Compound; Symmetry; Case; Theory; Remark; Result
RbTaWO6; Ima2; at 300 K; r2SCAN; -; "size of cubic forces relative to harmonic forces in per cent for classical thermal motion 15; 100 × τ_4ph⁻¹/τ_total⁻¹ for heat-carrying modes 16; coherence contribution to lattice thermal conductivity in percent 26"
monoclinic ZrO2; P21/c; C on O's site next to Nb on Zr's site; PBE0; "C_O–Nb_Zr(+7) may not be converged; C_O(+6) may not be converged"; pair binding energy (> 0 is attractive) for (C_O-Nb_Zr)⁺⁷ formed from C_O⁺⁶ + Nb_Zr⁺¹ -0.80 eV
ZnGeO₃; P2₁/m; -; optB88-vdW; doubtful: it includes the strain energy of another functional's geometry; E_form -1.6 eV atom⁻¹
NdS₂; P2₁/c; -; r2SCAN; -; "number of electrons in occupied 5d states per Nd atom 1.8; number of electrons in occupied 3p states per S atom 4.5; occupied S 3p band centre relative to the VBM -2.85 eV"
AlPd₅Mg₂ (1 0 0); Pbam; 10.8 Å thick film; r2SCAN; -; surface energy γ 1.6 J m-2
Be₁₃La; Fm3̄c; -; r2SCAN; -; Fermi-level density of states 0.20 per eV per atom
Hf₀.₅Zr₀.₅O₂; Pbca; random substitutional alloy; r2SCAN; -; "energy of mixing 0.4 meV atom⁻¹; enthalpic interaction parameter 0.005 eV per shared site; density ρ 8.27 g/cm3; deviation from Vegard's law, (V − V_Vegard)/V_Vegard 0.0 %"
SnHf₄S₉Se; P3m1; -; rev-vdW-DF2; -; mh* (harmonic average over directions) 0.304 mₑ
Ti₁₃O₂₂; P1̄; -; r2SCAN+U; -; NN Ti–O separation 1.83 angstrom
SnCu₂BaSeS₃; P1; -; r2SCAN+rVV10; -; "average volume of barium atoms by Bader partitioning 26.7 Å3; average volume of copper atoms by Bader partitioning 16.9 Å3; average volume of tin atoms by Bader partitioning 18.2 Å3; average volume of selenium atoms by Bader partitioning 32.4 Å3; average volume of sulfur atoms by Bader partitioning 27.6 Å3"
ZnCoAuHf; F4̄3m; -; PBEsol; not the ground state; V/N 15 Å³/atom
Fe5IrSi2; P-4m2; -; r2SCAN; -; Si-site Vzz 0.49 ×10²¹ V/m²
Mn2Fe2Pt3; Cm; on the lattice of Mn2Fe2Co3; PBEsol; -; "nearest-neighbor distance averaged over all atoms 2.315 angstrom; avg. NN distance at the Pt site (14 neighbors) 2.671 angstrom"
CrNb2Se2S4; Pm; -; r2SCAN+rVV10; -; E_form -1.0 eV atom⁻¹
Cs2Al2Sb2O7; P-3m1; -; r2SCAN; -; "E_hull 0.0 meV atom⁻¹; cohesive energy 4.90 eV atom⁻¹; density ρ 4.41 g/cm3; formation energy per atom including spin-orbit coupling -2.320 eV atom⁻¹"
La₆As₃P₂S; C2/m; -; r2SCAN+rVV10; -; "centroid of the occupied As 4p PDOS (EF = 0) -2.18 eV; number of electrons in occupied 3p states per P atom 3.9; centroid of the occupied P 3p PDOS (EF = 0) -2.29 eV; number of electrons in occupied 3p states per S atom 4.6; centroid of the occupied S 3p PDOS (EF = 0) -4.17 eV"
ReWMoNbSe₈; Pmm2; -; r2SCAN+D3(BJ); -; E_form -0.6 eV atom⁻¹
PuTlNaCl₆; P3̄1c; -; r2SCAN+rVV10; -; "in-plane electron effective mass m*ab 28 mₑ; conduction-band effective mass along c 27 mₑ"
SrCa2Ag2Al7; R-3m; -; r2SCAN; -; "number of electrons in occupied 4d states per Ag atom 9.8; centroid of the occupied Ag 4d PDOS (EF = 0) -5.66 eV; number of electrons in occupied 3p states per Al atom 2.6; centroid of the occupied Al 3p PDOS (EF = 0) -2.89 eV"
ZrTiN2; C2; -4.5% biaxial strain in the (010) plane; PET-MAD-S 1.6 (machine-learned potential); -; V/N 10 Å³/atom
InMg₂SrGe; I4mm; point defect Pb_Mg, sublattice concentration 1/10; PBEsol; -; substitution energy 0.8 eV
Mn₃K₂S₄; P2/c; -; r2SCAN; -; "average vibrational frequency of the potassium atoms 95 1/cm; average vibrational frequency of the manganese atoms 175 1/cm; average vibrational frequency of the sulfur atoms 224 1/cm"
V₄Si₄O₁₃; P1̄; -; r2SCAN+U; -; "number of electrons in occupied 3d states per V atom 3.3; occupied V 3d band centre relative to the VBM -2.17 eV; number of electrons in occupied 3p states per Si atom 0.9; occupied Si 3p band centre relative to the VBM -7.32 eV; number of electrons in occupied 2p states per O atom 5.1; occupied O 2p band centre relative to the VBM -5.66 eV"
GaSi₂Te₆; C2/c; -; r2SCAN+rVV10; -; V/N 33 Å³/atom